Simulation summary

Calculations on BaRuSb2 (Cmcm) with r²SCAN+rVV10 yield a PDOS(E_F) of barium 5d orbitals per eV per atom of Ba of 0.36, a PDOS(E_F) of ruthenium 4d orbitals per eV per atom of Ru of 1.01, a PDOS(E_F) of antimony 5s orbitals per eV per atom of Sb of 0.041 and a PDOS(E_F) of antimony 5p orbitals per eV per atom of Sb of 0.36.

With r2SCAN, we obtain for an a-SiO2/mostly crystalline HfO2 interface with a 75/25 Pa/In mixed-oxide layer (remark: a learned potential made the glass) a threshold-voltage change (ΔV_TH) of -0.176 V, an added stack thickness Δt of 3.110 Å and an excess energy per cation over the crystalline oxide of 0.290 eV.

With PET-OMat-S (machine-learned potential), we obtain for Ta3Mo2CN4 (No. 156) a Voigt–Reuss–Hill shear modulus of 201.3 GPa, a Hill-averaged Young's modulus of 505.7 GPa, an elastic modulus C11 of 610.2 GPa, an elastic modulus C12 of 202.7 GPa, an elastic modulus C13 of 189.4 GPa and an elastic modulus C33 of 731.9 GPa.

With r²SCAN+rVV10, we obtain for hexagonal WSe2(0001) on rhombohedral Sb2Te3(0001) a separation work of 0.278 J m-2, a shortest nearest-neighbor distance across the interface of 3.65 Å and an interfacial dipole of -0.0135 eV.

With r2SCAN, we obtain for La2Mg3Ni2In intermetallic (No. 8) an occupation n_5s per In atom of 1.3, an In 5s-band center vs. E_F (occupied states) of -5.87 eV, an occupation n_5p per In atom of 2.7 and an In 5p-band center vs. E_F (occupied states) of -2.16 eV.

Calculations on Ba2FeScAsO3 (No. 129) with r2SCAN yield a bulk elastic modulus of 84 GPa.

With r²SCAN+U, we obtain for Ca2BiFeO6 (calcium bismuth iron oxide) (No. 12) an elastic stiffness constant C11 of 249 GPa, an elastic stiffness constant C12 of 80.4 GPa, an elastic stiffness constant C13 of 122 GPa, an elastic stiffness constant C22 of 254 GPa, an elastic stiffness constant C23 of 105 GPa and an elastic stiffness constant C33 of 256 GPa.

With AM05, we obtain for Bi2MnTe4 (R-3m) (remark: in its own antiferromagnetic order) a magnetization M of 0.00 Bohr magnetons per atom.

With r²SCAN with spin–orbit coupling, we obtain for SrCaZnSb2 (strontium calcium zinc antimonide) (No. 36) (remark: The undoped crystal's own electrons and holes change the coefficient by 10 μV/K or more up to 10¹⁹ per cm³ at 600 K and up to 10¹⁹ at 900 K, and the second set's often at heavier doping and lower temperature too. Those values, of which some even have their sign reversed, hang on the gap, and on giving electrons and holes the same relaxation time. r2SCAN usually makes a gap too narrow. HSE06 gives these bands a gap of 0.42 eV) an intrinsic c-axis conductivity per unit relaxation time (σ_c/τ) at room temperature of 0.0067 ×10¹⁸ per Ω m s, an intrinsic c-axis conductivity per unit relaxation time (σ_c/τ) at T = 600 K of 0.22 ×10¹⁸ per Ω m s and an intrinsic c-axis conductivity per unit relaxation time (σ_c/τ) at T = 900 K of 0.84 ×10¹⁸ per Ω m s.

Calculations on orthorhombic PdSi(011) on cubic BaNbO3(100) with r²SCAN+rVV10 yield a separation work of 1.68 J m-2, a shortest nearest-neighbor distance across the interface of 1.71 Å and a junction contact potential of 2.47 eV.

With r²SCAN+rVV10, we obtain for RbCeCoS3 (rubidium cerium cobalt sulfide) (No. 63) a magnetization M of 0.33 Bohr magnetons per atom.

With r²SCAN+U, we obtain for SrFeRhO6 (strontium iron rhodium oxide) (No. 149) a NN Fe–O separation of 1.85 Å, a NN Rh–O separation of 1.94 Å and a NN Sr–O separation of 2.52 Å.

Calculations on Mg2Pd3Au4 intermetallic (No. 12) with r2SCAN yield a volume of 16.4 Å³ per atom.

Calculations on C2H8AuClN4S2 (C2/c) with r²SCAN+rVV10 yield a mean Au Bader volume of 26.7 Å3, a mean C Bader volume of 6.4 Å3, a mean N Bader volume of 15.7 Å3, a mean H Bader volume of 3.2 Å3, a mean S Bader volume of 26.2 Å3 and a mean Cl Bader volume of 35.4 Å3.

Calculations on YV2O5 (yttrium vanadium oxide) (No. 14) with r²SCAN+U yield a largest atom-resolved magnetic moment of 1.37 Bohr magnetons, a μ_0M of 0.00 T and a magnetic energy difference ΔE = E_other − E_FM (lowest-energy other order) of -26 meV per magnetic atom.

With r²SCAN with HSE06 band edges, we obtain for Li vacancy in LiSbF6 (R-3) (in the growth that favours it most) (remark: further charges may be stable) a formation energy with the Fermi level at midgap of 0.12 eV.